Zn2WMo2O8 (Cmc21) was studied in HSE06, where its energy of formation equals -1.8 eV/atom.
Within r2SCAN, AgBa6In2N (#14) is found to have an energy of formation of -0.4 eV/atom.
Within r2SCAN, Fe4Ni (#69) is found to have an energy of formation of 0.0 eV/atom.
AgBr8KY2 (#10) was studied in r2SCAN+rVV10, where its energy of formation equals -1.8 eV/atom.